First-principles data

r2SCAN meta-GGA predicts that SrLaScO4 in C2/m has a unit cell volume (Z = 4) of 413.8 Å³.